{"compound": "NdSb2", "space_group": "Cmce", "method": "r²SCAN", "relative increase in electrical resistivity with temperature at 300 K [% per K]": 0.34, "ρ(77 K) [μΩ·cm]": 8.1, "8 nm wire resistivity at 300 K along the best of three axes [μΩ·cm]": 28, "current-weighted electron mean free path at 300 K [nm]": 8.5, "Drude momentum relaxation time at 300 K [fs]": 8.3, "electronic thermal conductivity from the Wiedemann–Franz law at 300 K [W/(m·K)]": 19}
{"compound": "Cu3TaTe3Se", "space_group": "R3m", "method": "HSE", "calculated bandgap [eV]": 1.7}
{"compound": "CdBeSe2", "space_group": "Pna21", "method": "r²SCAN", "remark": "signs depend on the cell's orientation", "r33^ion [pm/V]": 0.14, "r23^ion [pm/V]": -0.40, "r42^ion [pm/V]": -0.09, "r51^ion [pm/V]": -0.24, "r13^ion [pm/V]": 0.05}
{"compound": "Au2AlBSe4", "space_group": "I-4", "method": "SevenNet-l3i5 (machine-learned potential)", "formation energy [eV/atom]": -0.2}